DFT results

r²SCAN predicts that Sr2Au2Al (#15) has a volume-normalised absorption cross-section of a small spherical particle in water over 400–700 nm of 31 μm²/μm³ and a volume-normalised absorption cross-section of a small spherical particle in water over 700–1350 nm of 4.9 μm²/μm³. r2SCAN+rVV10 gives MgSn4Te5 (#166) a volume-normalised absorption cross-section of a small spherical particle in water over 400–700 nm of 8.2 μm²/μm³ and a volume-normalised absorption cross-section of a small spherical particle in water over 700–1350 nm of 1.3 μm²/μm³. r²SCAN gives Ag2ZnAl3 (#194) a volume-normalised absorption cross-section of a small spherical particle in water over 400–700 nm of 6.7 μm²/μm³ and a volume-normalised absorption cross-section of a small spherical particle in water over 700–1350 nm of 1.9 μm²/μm³. r²SCAN predicts that Mg6AlS8 (#225) has a volume-normalised absorption cross-section of a small spherical particle in water over 400–700 nm of 0.90 μm²/μm³ and a volume-normalised absorption cross-section of a small spherical particle in water over 700–1350 nm of 13 μm²/μm³. r²SCAN gives Ti3AuO (#221) a volume-normalised absorption cross-section of a small spherical particle in water over 400–700 nm of 18 μm²/μm³ and a volume-normalised absorption cross-section of a small spherical particle in water over 700–1350 nm of 5.2 μm²/μm³. r²SCAN predicts that AuP2 (Cmmm) has a volume-normalised absorption cross-section of a small spherical particle in water over 400–700 nm of 19 μm²/μm³ and a volume-normalised absorption cross-section of a small spherical particle in water over 700–1350 nm of 8.4 μm²/μm³. r²SCAN predicts that MgHf3Ir4 (#166) has a volume-normalised absorption cross-section of a small spherical particle in water over 400–700 nm of 14 μm²/μm³ and a volume-normalised absorption cross-section of a small spherical particle in water over 700–1350 nm of 7.6 μm²/μm³. r²SCAN predicts that MgPdIn4 (#63) has a volume-normalised absorption cross-section of a small spherical particle in water over 400–700 nm of 9.4 μm²/μm³ and a volume-normalised absorption cross-section of a small spherical particle in water over 700–1350 nm of 2.5 μm²/μm³. r²SCAN predicts that YScZn2 (#225) has a volume-normalised absorption cross-section of a small spherical particle in water over 400–700 nm of 16 μm²/μm³ and a volume-normalised absorption cross-section of a small spherical particle in water over 700–1350 nm of 6.2 μm²/μm³. r²SCAN gives BaMg6In6 (#71) a volume-normalised absorption cross-section of a small spherical particle in water over 400–700 nm of 9.5 μm²/μm³ and a volume-normalised absorption cross-section of a small spherical particle in water over 700–1350 nm of 3.0 μm²/μm³. r²SCAN gives LaNi2Al5 (#71) a volume-normalised absorption cross-section of a small spherical particle in water over 400–700 nm of 14 μm²/μm³ and a volume-normalised absorption cross-section of a small spherical particle in water over 700–1350 nm of 6.1 μm²/μm³. r²SCAN predicts that YMgRh2 (#225) has a volume-normalised absorption cross-section of a small spherical particle in water over 400–700 nm of 24 μm²/μm³ and a volume-normalised absorption cross-section of a small spherical particle in water over 700–1350 nm of 5.2 μm²/μm³. r²SCAN gives Pd6BeSb2 (#189) a volume-normalised absorption cross-section of a small spherical particle in water over 400–700 nm of 16 μm²/μm³ and a volume-normalised absorption cross-section of a small spherical particle in water over 700–1350 nm of 5.5 μm²/μm³. r2SCAN+rVV10 gives Ca5GaBi6 (C2/m) a volume-normalised absorption cross-section of a small spherical particle in water over 400–700 nm of 24 μm²/μm³ and a volume-normalised absorption cross-section of a small spherical particle in water over 700–1350 nm of 2.8 μm²/μm³. r²SCAN gives ScMgGa4 (#71) a volume-normalised absorption cross-section of a small spherical particle in water over 400–700 nm of 9.1 μm²/μm³ and a volume-normalised absorption cross-section of a small spherical particle in water over 700–1350 nm of 3.4 μm²/μm³. r2SCAN+rVV10 predicts that La6P5F (#12) has a volume-normalised absorption cross-section of a small spherical particle in water over 400–700 nm of 9.8 μm²/μm³ and a volume-normalised absorption cross-section of a small spherical particle in water over 700–1350 nm of 14 μm²/μm³. r²SCAN gives Ni21SnB20 (#221) a volume-normalised absorption cross-section of a small spherical particle in water over 400–700 nm of 21 μm²/μm³ and a volume-normalised absorption cross-section of a small spherical particle in water over 700–1350 nm of 4.5 μm²/μm³. r2SCAN+rVV10 gives Ba3Ga2As4 (#12) a volume-normalised absorption cross-section of a small spherical particle in water over 400–700 nm of 8.4 μm²/μm³ and a volume-normalised absorption cross-section of a small spherical particle in water over 700–1350 nm of 1.5 μm²/μm³. r²SCAN predicts that HfTi2Ru3 (#123) has a volume-normalised absorption cross-section of a small spherical particle in water over 400–700 nm of 6.9 μm²/μm³ and a volume-normalised absorption cross-section of a small spherical particle in water over 700–1350 nm of 3.3 μm²/μm³. r²SCAN predicts that HfTaCo (#46) has a volume-normalised absorption cross-section of a small spherical particle in water over 400–700 nm of 13 μm²/μm³ and a volume-normalised absorption cross-section of a small spherical particle in water over 700–1350 nm of 3.9 μm²/μm³. r²SCAN predicts that Sr2HfPt4Ga3 (P-4m2) has a volume-normalised absorption cross-section of a small spherical particle in water over 400–700 nm of 22 μm²/μm³ and a volume-normalised absorption cross-section of a small spherical particle in water over 700–1350 nm of 5.8 μm²/μm³. r²SCAN gives CuSiP2 (#122) a volume-normalised absorption cross-section of a small spherical particle in water over 400–700 nm of 12 μm²/μm³ and a volume-normalised absorption cross-section of a small spherical particle in water over 700–1350 nm of 16 μm²/μm³. r²SCAN predicts that Ca2NiIrN2 (#136) has a volume-normalised absorption cross-section of a small spherical particle in water over 400–700 nm of 26 μm²/μm³ and a volume-normalised absorption cross-section of a small spherical particle in water over 700–1350 nm of 6.8 μm²/μm³. r²SCAN gives SrLa4Ag5 (#123) a volume-normalised absorption cross-section of a small spherical particle in water over 400–700 nm of 29 μm²/μm³ and a volume-normalised absorption cross-section of a small spherical particle in water over 700–1350 nm of 8.2 μm²/μm³. r²SCAN predicts that Ni2Pt2Cu (#71) has a volume-normalised absorption cross-section of a small spherical particle in water over 400–700 nm of 15 μm²/μm³ and a volume-normalised absorption cross-section of a small spherical particle in water over 700–1350 nm of 3.0 μm²/μm³. r²SCAN gives MnNi4Zn3 (R-3m) a volume-normalised absorption cross-section of a small spherical particle in water over 400–700 nm of 20 μm²/μm³ and a volume-normalised absorption cross-section of a small spherical particle in water over 700–1350 nm of 6.5 μm²/μm³. r2SCAN+rVV10 gives Ca3In5Br12 (#189) a volume-normalised absorption cross-section of a small spherical particle in water over 400–700 nm of 1.7 μm²/μm³ and a volume-normalised absorption cross-section of a small spherical particle in water over 700–1350 nm of 1.2 μm²/μm³. r²SCAN gives ScRhP (#62) a volume-normalised absorption cross-section of a small spherical particle in water over 400–700 nm of 12 μm²/μm³ and a volume-normalised absorption cross-section of a small spherical particle in water over 700–1350 nm of 4.8 μm²/μm³. r²SCAN gives gamma2-Cr5Al8 a volume-normalised absorption cross-section of a small spherical particle in water over 400–700 nm of 11 μm²/μm³ and a volume-normalised absorption cross-section of a small spherical particle in water over 700–1350 nm of 4.1 μm²/μm³. r²SCAN predicts that Sr3In2Si4 (C2/m) has a volume-normalised absorption cross-section of a small spherical particle in water over 400–700 nm of 9.7 μm²/μm³ and a volume-normalised absorption cross-section of a small spherical particle in water over 700–1350 nm of 3.0 μm²/μm³. r²SCAN gives LaAg3Al2 (Cmcm) a volume-normalised absorption cross-section of a small spherical particle in water over 400–700 nm of 17 μm²/μm³ and a volume-normalised absorption cross-section of a small spherical particle in water over 700–1350 nm of 5.5 μm²/μm³. r²SCAN predicts that MgNiGe2 (#63) has a volume-normalised absorption cross-section of a small spherical particle in water over 400–700 nm of 13 μm²/μm³ and a volume-normalised absorption cross-section of a small spherical particle in water over 700–1350 nm of 4.4 μm²/μm³.